Simulation summary

- Ca2La2Ru in P4/mmm: r²SCAN formation energy per atom -0.14 eV/atom
- cubic calcium sulfide (100) grown on double perovskite tricalcium tungstate (001): r²SCAN+rVV10 work of separation 1.56 J/m2, closest atomic contact across the interface 2.24 Å, potential step due to the interface dipole 1.34 eV
- CsP2IO8 in C2/m: r²SCAN shifted to the HSE06 gap optical absorption edge at 1 μm⁻¹ (direct transitions only) 3.94 eV, calculated blueshift of the absorption onset from the bandgap 0.29 eV, optical absorption edge at 10 μm⁻¹ (direct transitions only) 4.02 eV, direct absorption coefficient at 589 nm 0.00 per μm, theoretical maximum power conversion efficiency of a 0.5 μm thick solar cell from direct absorption 0.0 %
- AlMo intermetallic in I41/amd: EAM (force field) volume per atom 17.1 Å^3/atom
- YMgGaGe2 in P3m1: r²SCAN interband contribution to ε2 at 3 eV 22, interband contribution to ε2 at 5 eV 9.6
- La5RuPb3 in P63/mcm: r²SCAN plasma energy 1.68 eV, rms Fermi velocity ⟨v_F²⟩^(1/2) 1.99 ×10⁵ m/s, bulk resistivity × electron mean free path 39.7 ×10⁻¹⁶ Ω m², minimum plasma energy ħω_p 1.28 eV, largest intraband plasma frequency 2.29 eV, ρλ product along the best axis 22.2 ×10⁻¹⁶ Ω m²
- ThCr2Si2-type SrCo2Si2 in I4/mmm, -0.5% equibiaxial strain in (001): GGA-PBEsol lowest zone-center optical phonon frequency (negative if imaginary) 163.4 1/cm
- C15 HfV2 in Fd-3m: revTPSS formation energy per atom 0.04 eV/atom